Simulation summary

## BST50(100) [I4mm] [perovskite (110)] on a boron phosphide (110) [F-43m] substrate
r2SCAN+rVV10 with HSE06 band edges results
valence band lineup (film measured from the substrate): -2.50 eV
conduction band lineup (film measured from the substrate): -1.14 eV

## CaZn<sub>2</sub>P<sub>2</sub>(0001) [P-3m1] on an indium monoselenide (0001) [P6<sub>3</sub>/mmc] substrate
r2SCAN+rVV10 with HSE06 band edges results
valence band lineup (film measured from the substrate): 1.39 eV
conduction band lineup (film measured from the substrate): 1.77 eV

## zirconium silicate (110) [I4<sub>1</sub>/amd] on a dicalcium germanide (100) [Pnma] substrate
r2SCAN+rVV10 with HSE06 band edges results
valence band lineup (film measured from the substrate): -5.58 eV
conduction band lineup (film measured from the substrate): 0.21 eV

## ruthenium diantimonide (010) [Pnnm] on an AlInP<sub>2</sub>(100) [P-4m2] [zincblende (110)] substrate, fit 3
r2SCAN+rVV10 with HSE06 band edges results
valence band lineup (film measured from the substrate): 0.304 eV
conduction band lineup (film measured from the substrate): -1.36 eV

## R-3m Sr2NBr(10-14) on P63/mmc BN(0001)
r2SCAN+rVV10 with HSE06 band edges results
valence band lineup (film measured from the substrate): 3.41 eV
conduction band lineup (film measured from the substrate): 0.771 eV

## gallium oxide (01-12) [R-3c] on a zirconia(110) [Fm-3m] substrate
r2SCAN+rVV10 with HSE06 band edges results
valence band lineup (film measured from the substrate): -0.656 eV
conduction band lineup (film measured from the substrate): -1.02 eV
measured: the interface of ZrO2 with Ga2O3: valence band offset 0.3 eV (ZrO2's edge is the higher, single crystal, ZrO2 by ALD, XPS Kraut method), conduction band offset 1.2 eV (ZrO2's edge is the higher, single crystal, ZrO2 by ALD, XPS Kraut method)

## germanium selenide (100) [Pnma] on an alumina(01-12) [R-3c] substrate
r2SCAN+rVV10 with HSE06 band edges results
valence band lineup (film measured from the substrate): 3.43 eV
conduction band lineup (film measured from the substrate): -3.43 eV

## ScPtSb(110) [F-43m] on a zirconia(100) [P4<sub>2</sub>/nmc] substrate
r2SCAN+rVV10 with HSE06 band edges results
valence band lineup (film measured from the substrate): 3.90 eV
conduction band lineup (film measured from the substrate): -1.01 eV

## YAG(110) [Ia-3d] on a germanium dioxide (100) [P4<sub>2</sub>/mnm] substrate
r2SCAN+rVV10 with HSE06 band edges results
valence band lineup (film measured from the substrate): 2.14 eV
conduction band lineup (film measured from the substrate): 4.63 eV

## gallium phosphide (110) [F-43m] on a zinc germanium phosphide (110) [I-42d] substrate
r2SCAN+rVV10 with HSE06 band edges results
valence band lineup (film measured from the substrate): -0.0934 eV
conduction band lineup (film measured from the substrate): 0.252 eV

## boron arsenide (110) [F-43m] on a gallium antimonide (110) [F-43m] substrate
r2SCAN+rVV10 with HSE06 band edges results
valence band lineup (film measured from the substrate): -0.33 eV
conduction band lineup (film measured from the substrate): 0.81 eV

## boron phosphide (110) [F-43m] on a bismuth oxide (11-1) [P2<sub>1</sub>/c] substrate
r2SCAN+rVV10 with HSE06 band edges results
valence band lineup (film measured from the substrate): 1.30 eV

## ruthenium diantimonide (110) [Pnnm] on a lanthanum scandate (100) [Pnma] substrate
r2SCAN+rVV10 with HSE06 band edges results
valence band lineup (film measured from the substrate): 2.91 eV
conduction band lineup (film measured from the substrate): -2.41 eV

## NaScO<sub>2</sub>(0001) [R-3m] on a silicon(110) [Fd-3m] substrate, fit 3
r2SCAN+rVV10 with HSE06 band edges results
valence band lineup (film measured from the substrate): -0.417 eV
conduction band lineup (film measured from the substrate): 4.25 eV

## vanadium pentoxide (001) [P2<sub>1</sub>/m] on a Ge<sub>4</sub>As<sub>2</sub>Te<sub>7</sub>(0001) [R-3m] substrate
r2SCAN+rVV10 with HSE06 band edges results
valence band lineup (film measured from the substrate): -2.65 eV

## scandium aluminate (100) [Pnma] on a cadmium sulfide (110) [F-43m] substrate
r2SCAN+rVV10 with HSE06 band edges results
valence band lineup (film measured from the substrate): -1.90 eV
conduction band lineup (film measured from the substrate): 2.53 eV

## indium phosphide (110) [F-43m] on a silver aluminate (10-10) [P6<sub>3</sub>/mmc] substrate
r2SCAN+rVV10 with HSE06 band edges results
valence band lineup (film measured from the substrate): 1.38 eV
conduction band lineup (film measured from the substrate): -0.113 eV

## magnesium aluminate (110) [Fd-3m] on a potassium niobate (010) [Amm2] substrate
r2SCAN+rVV10 with HSE06 band edges results
valence band lineup (film measured from the substrate): -0.11 eV
conduction band lineup (film measured from the substrate): 3.86 eV

## silicon nitride (11-20) [P6<sub>3</sub>/m] on a strontium titanate (100) [Pm-3m] substrate, fit 2
r2SCAN+rVV10 with HSE06 band edges results
valence band lineup (film measured from the substrate): -1.68 eV
conduction band lineup (film measured from the substrate): 0.771 eV

## lead chlorofluoride (001) [P4/nmm] on a barium titanate (010) [Amm2] substrate, fit 3
r2SCAN+rVV10 with HSE06 band edges results
valence band lineup (film measured from the substrate): -0.349 eV
conduction band lineup (film measured from the substrate): 0.423 eV

## gallium oxide (100) [C2/m] on a La<sub>2</sub>Pd<sub>2</sub>O<sub>5</sub>(110) [P4<sub>2</sub>/m] substrate
r2SCAN+rVV10 with HSE06 band edges results
valence band lineup (film measured from the substrate): -2.21 eV
conduction band lineup (film measured from the substrate): -0.90 eV

## Pnma LaLuO3(001) on F-43m SiC(110)
r2SCAN+rVV10 with HSE06 band edges results
valence band lineup (film measured from the substrate): -1.88 eV
conduction band lineup (film measured from the substrate): 2.45 eV

## strontium titanate (100) [Pm-3m] on a silicon(100) [Fd-3m] substrate
HSE06 results
remark: this method missed its lab check
valence band lineup (film measured from the substrate): -3.27 eV
measured: the interface of SrTiO3 with Si: valence band offset 2.12 eV (in size, (001) face, photoemission)

## zirconia(001) [P4<sub>2</sub>/nmc] on an aluminum phosphide (100) [F-43m] substrate
r2SCAN+rVV10 with HSE06 band edges results
valence band lineup (film measured from the substrate): -3.26 eV
conduction band lineup (film measured from the substrate): 0.170 eV

## tin diselenide (0001) [P-3m1] on a BaAu<sub>2</sub>P<sub>4</sub>(011) [Fddd] substrate
r2SCAN+rVV10 with HSE06 band edges results
valence band lineup (film measured from the substrate): -1.01 eV
conduction band lineup (film measured from the substrate): -0.51 eV

## P-3m1 PtS2(0001) on F-43m BAs(111)B
r2SCAN+rVV10 with HSE06 band edges results
valence band lineup (film measured from the substrate): -0.23 eV
conduction band lineup (film measured from the substrate): -0.78 eV

## Ia-3d Y3Al5O12(110) on F-43m TiPtGe(110)
r2SCAN+rVV10 with HSE06 band edges results
valence band lineup (film measured from the substrate): -3.91 eV
conduction band lineup (film measured from the substrate): 0.83 eV

## lithium chloride (100) [Fm-3m] on a calcium tungstate (001) [I4<sub>1</sub>/a] substrate
r2SCAN+rVV10 with HSE06 band edges results
valence band lineup (film measured from the substrate): 0.600 eV
conduction band lineup (film measured from the substrate): 2.91 eV

## P21/c HfO2(111) on R-3m LaCuO2(01-12)
r2SCAN+rVV10 with HSE06 band edges results
valence band lineup (film measured from the substrate): -1.19 eV
conduction band lineup (film measured from the substrate): 0.660 eV

## lithium chloride (100) [Fm-3m] on a strontium oxide (100) [Fm-3m] substrate, fit 2
r2SCAN+rVV10 with HSE06 band edges results
valence band lineup (film measured from the substrate): -2.04 eV
conduction band lineup (film measured from the substrate): 1.08 eV

## zinc sulfide (110) [F-43m] on a gadolinium aluminate (001) [Pnma] substrate
r2SCAN+rVV10 with HSE06 band edges results
remark: 4f levels left out
valence band lineup (film measured from the substrate): 1.81 eV
conduction band lineup (film measured from the substrate): -1.62 eV

## magnesium silicon arsenide (110) [I-42d] on a silver aluminum sulfide (110) [I-42d] substrate
r2SCAN+rVV10 with HSE06 band edges results
remark: not checked against measurements
valence band lineup (film measured from the substrate): 1.28 eV
conduction band lineup (film measured from the substrate): -0.16 eV